Calculated properties

InScAl3Sb5 (Imm2) was studied in HSE06, where its theoretical band gap equals 1.3 eV.
Within r2SCAN with HSE06 band edges, the Au_i defect in β-Si3N4 (Δμ at the growth limit of lowest defect ΔH_f) is found to have a formation energy with Fermi level in mid gap of 4.53 eV.
Within r2SCAN, AgCu2SbS4(001) (I-42m, #121) is found to have a surface energy of 0.3 J/m2.
CoAuSn4 (P4/mmm, #123) was studied in HSE03, where its lowest optical phonon at the zone centre (negative if imaginary) equals 61.22 cm⁻¹.